Computed values

Formula & Symmetry & Case & Functional & Remark & Result & lab value \\
\hline
NiCo3GeSi3 & R3 & - & PBEsol+DMFT & - & electronic specific-heat coefficient γ 9.072 mJ/(mol K²) & - \\
Sc3Pt4Al7 & C2/m & - & r²SCAN & - & formation energy relative to the convex hull 56 meV atom⁻¹; cohesion energy 5.31 eV atom⁻¹; electronic DOS g(E$_F$) 0.44 per eV per atom; bare electronic specific heat coefficient γ 14.6 mJ/(mol K²); D$_{calc}$ 7.71 g/cm^3; ΔE$_f$ with SOC -1.020 eV atom⁻¹ & - \\
tantalum ruthenium germanide Ta$_2$RuGe$_2$ & P4/mbm, #127 & on the lattice of Hf2RuGe2 & PBEsol+DMFT & - & electronic specific-heat coefficient γ 4.245 mJ/(mol K²) & - \\
intermetallic IrPtIn$_2$ & P4/mmm, #123 & - & r²SCAN & - & formation energy relative to the convex hull 135 meV atom⁻¹; cohesion energy 4.72 eV atom⁻¹; electronic DOS g(E$_F$) 0.23 per eV per atom; bare electronic specific heat coefficient γ 2.20 mJ/(mol K²); D$_{calc}$ 14.91 g/cm^3; ΔE$_f$ with SOC -0.287 eV atom⁻¹ & - \\
barium strontium iron carbide BaSrFe$_2$C$_6$ & Fm$\bar{3}$m, #225 & on the lattice of BaSrFe2O6 & PBEsol+DMFT & - & electronic specific-heat coefficient γ 41.78 mJ/(mol K²) & - \\
CeFeGeH$_2$ & P6$_3$/mmc, #194 & - & r²SCAN & - & formation energy relative to the convex hull 34 meV atom⁻¹; cohesion energy 3.93 eV atom⁻¹; electronic DOS g(E$_F$) 0.44 per eV per atom; bare electronic specific heat coefficient γ 5.20 mJ/(mol K²); D$_{calc}$ 6.87 g/cm^3 & - \\
Al$_2$GaIr$_2$PdTa$_3$ & Amm2, #38 & - & PBEsol+DMFT & - & electronic specific-heat coefficient γ 10.728 mJ/(mol K²) & - \\
BaMg5Si3 & Cmcm & - & r²SCAN & - & formation energy relative to the convex hull 37 meV atom⁻¹; cohesion energy 3.00 eV atom⁻¹; electronic DOS g(E$_F$) 0.03 per eV per atom; bare electronic specific heat coefficient γ 0.54 mJ/(mol K²); D$_{calc}$ 2.73 g/cm^3 & - \\
intermetallic Ag$_6$SnBi & P$\bar{6}$m2, #187 & - & r²SCAN & - & formation energy relative to the convex hull 57 meV atom⁻¹; cohesion energy 2.79 eV atom⁻¹; electronic DOS g(E$_F$) 0.31 per eV per atom; bare electronic specific heat coefficient γ 5.84 mJ/(mol K²); D$_{calc}$ 10.26 g/cm^3; ΔE$_f$ with SOC 0.069 eV atom⁻¹ & - \\
manganese aluminum silicide Mn$_2$AlSi & P4/mmm, #123 & - & PBEsol+DMFT & - & electronic specific-heat coefficient γ 28.092 mJ/(mol K²) & - \\
aluminum niobium oxide AlNbO$_4$ & Pbcn, #60 & - & r²SCAN & - & vibrational entropy at 50 K 2.4 J/(mol K); vibrational entropy at 100 K 13.2 J/(mol K); vibrational entropy at 200 K 48.0 J/(mol K); vibrational entropy at 298 K 84.6 J/(mol K); vibrational entropy at 600 K 169.8 J/(mol K); vibrational entropy at 1000 K 241.8 J/(mol K) & - \\
magnesium iron tantalum nitride Mg$_2$FeTaN$_4$ & P2/m, #10 & - & PBEsol+DMFT & not the ground state & electronic specific-heat coefficient γ 73.216 mJ/(mol K²) & - \\
WMoRuNi & Pmm2 & - & PBEsol+DMFT & - & electronic specific-heat coefficient γ 10.176 mJ/(mol K²) & - \\
intermetallic MgAg$_2$Zn$_2$ & C2/m, #12 & - & r²SCAN & - & formation energy relative to the convex hull 36 meV atom⁻¹; cohesion energy 2.16 eV atom⁻¹; electronic DOS g(E$_F$) 0.24 per eV per atom; bare electronic specific heat coefficient γ 2.80 mJ/(mol K²); D$_{calc}$ 7.61 g/cm^3 & - \\
strontium gallium sulfide SrGa$_2$S$_4$ & Cccm, #66 & - & first-order quasi-harmonic phonons in HSE06 (with r2SCAN's k-mesh correction) & - & B$_{Reuss}$ at 300 K from HSE06 32.8 GPa; linear expansion coefficient α averaged over 300–1000 K with the HSE06 hybrid functional 15.9 ppm/K; mean linear thermal expansivity α$_V$/3 at 300 K from HSE06 15.2 ppm/K; HSE06 Grüneisen parameter γ at 300 K 1.01; heat capacity at constant pressure at 300 K by HSE06 160.3 J/(mol K); HSE06 thermal pressure coefficient at 300 K 1.56 MPa/K & - \\
intermetallic Sr$_6$Ag$_2$Al & Fmmm, #69 & - & r²SCAN & - & formation energy relative to the convex hull 40 meV atom⁻¹; cohesion energy 2.38 eV atom⁻¹; electronic DOS g(E$_F$) 0.69 per eV per atom; bare electronic specific heat coefficient γ 14.58 mJ/(mol K²); D$_{calc}$ 3.70 g/cm^3 & - \\
yttrium iron boride Y$_2$Fe$_{14}$B & P4$_2$/mnm, #136 & - & r²SCAN & - & formation energy relative to the convex hull 0.0 meV atom⁻¹; cohesion energy 4.78 eV atom⁻¹; electronic DOS g(E$_F$) 0.34 per eV per atom; bare electronic specific heat coefficient γ 13.6 mJ/(mol K²); D$_{calc}$ 7.06 g/cm^3 & Sommerfeld coefficient 86 mJ/(mol K²) (low-temperature specific heat), density 7 g/cm³ (tetragonal) \\
palladium platinum antimonide Pd$_9$Pt$_2$Sb & P4/mmm, #123 & - & r²SCAN & - & formation energy relative to the convex hull 25 meV atom⁻¹; cohesion energy 4.38 eV atom⁻¹; electronic DOS g(E$_F$) 0.99 per eV per atom; bare electronic specific heat coefficient γ 28.1 mJ/(mol K²); D$_{calc}$ 13.23 g/cm^3; ΔE$_f$ with SOC -0.150 eV atom⁻¹ & - \\
Zr4CoAl & I422 & - & r²SCAN & - & formation energy relative to the convex hull 118 meV atom⁻¹; cohesion energy 5.37 eV atom⁻¹; electronic DOS g(E$_F$) 0.94 per eV per atom; bare electronic specific heat coefficient γ 13.26 mJ/(mol K²); D$_{calc}$ 6.32 g/cm^3 & - \\
intermetallic VAl$_{12}$ & Im$\bar{3}$, #204 & (0 0 1)-oriented surface, 7.5 Å film & PBEsol+DMFT & - & electronic specific-heat coefficient γ 32.97 mJ/(mol K²) & - \\
LaCu3S3 & R-3 & - & r²SCAN & - & heat capacity at 50 K and constant volume 58.8 J/(mol K); heat capacity at 100 K and constant volume 111.3 J/(mol K); heat capacity at 200 K and constant volume 151.9 J/(mol K); heat capacity at 298 K and constant volume 163.1 J/(mol K); heat capacity at 600 K and constant volume 171.5 J/(mol K); heat capacity at 1000 K and constant volume 173.6 J/(mol K) & - \\
PbEu2S3 & P-3m1 & - & r2SCAN+rVV10 & - & formation energy relative to the convex hull 18 meV atom⁻¹; cohesion energy 4.72 eV atom⁻¹; electronic DOS g(E$_F$) 0.10 per eV per atom; bare electronic specific heat coefficient γ 1.44 mJ/(mol K²); D$_{calc}$ 6.57 g/cm^3; ΔE$_f$ with SOC -1.828 eV atom⁻¹ & - \\
strontium platinum germanide SrPt$_2$Ge & Pnma, #62 & - & r²SCAN & - & formation energy relative to the convex hull 69 meV atom⁻¹; cohesion energy 5.08 eV atom⁻¹; electronic DOS g(E$_F$) 0.36 per eV per atom; bare electronic specific heat coefficient γ 3.36 mJ/(mol K²); D$_{calc}$ 11.49 g/cm^3; ΔE$_f$ with SOC -0.780 eV atom⁻¹ & - \\
(H3O)NO3 & Pna21 & - & r2SCAN+rVV10 & - & heat capacity at 50 K and constant volume 22.4 J/(mol K); heat capacity at 100 K and constant volume 46.4 J/(mol K); heat capacity at 200 K and constant volume 70.4 J/(mol K); heat capacity at 298 K and constant volume 89.6 J/(mol K); heat capacity at 600 K and constant volume 132.8 J/(mol K); heat capacity at 1000 K and constant volume 162.4 J/(mol K) & - \\
calcium aluminum oxide Ca$_3$AlO & Pm$\bar{3}$m, #221 & - & PET-OMAD-S (machine-learned potential) & - & lowest Γ-point phonon frequency excluding acoustic modes (imaginary reported as negative) 147.8 cm^-1; α$_V$/3 (300 K) 16.05 ppm/K; Grüneisen coefficient at a temperature of 300 K 1.457; Cp (300 K) 117.20 J/(mol K); S_298.15 144.60 J/(mol K) & - \\
lanthanum rhodium germanide La$_4$Rh$_3$Ge & Pmm2, #25 & - & r²SCAN & - & formation energy relative to the convex hull 64 meV atom⁻¹; cohesion energy 5.30 eV atom⁻¹; electronic DOS g(E$_F$) 0.54 per eV per atom; bare electronic specific heat coefficient γ 10.16 mJ/(mol K²); D$_{calc}$ 7.93 g/cm^3 & - \\
intermetallic YRhIn$_2$ & Cmcm, #63 & - & PBEsol+DMFT & - & electronic specific-heat coefficient γ 6.704 mJ/(mol K²) & - \\
MoPd6Pt & Amm2 & - & r²SCAN & - & formation energy relative to the convex hull 74 meV atom⁻¹; cohesion energy 4.54 eV atom⁻¹; electronic DOS g(E$_F$) 0.82 per eV per atom; bare electronic specific heat coefficient γ 15.52 mJ/(mol K²); D$_{calc}$ 12.92 g/cm^3; ΔE$_f$ with SOC -0.054 eV atom⁻¹ & - \\
CaAl4O7 & C2/c & - & a learned potential, quasi-harmonic to first order, at constant pressure, on a structure that the potential relaxed and DFT didn't & - & MLIP-predicted specific heat at constant pressure at 300 K 198 J/(mol K) & heat capacity 199.6 J/(mol K) (298 K) \\
Sr2Au2SbAs & P-6m2 & - & r2SCAN+rVV10 & - & formation energy relative to the convex hull 18 meV atom⁻¹; cohesion energy 3.90 eV atom⁻¹; electronic DOS g(E$_F$) 0.06 per eV per atom; bare electronic specific heat coefficient γ 0.84 mJ/(mol K²); D$_{calc}$ 8.13 g/cm^3; ΔE$_f$ with SOC -1.014 eV atom⁻¹ & - \\
VRu5ZrN7 & R3m & - & PBEsol+DMFT & - & electronic specific-heat coefficient γ 29.02 mJ/(mol K²) & - \\
intermetallic TiNbWAl & F$\bar{4}$3m, #216 & - & PBEsol+DMFT & - & electronic specific-heat coefficient γ 0.724 mJ/(mol K²) & - \\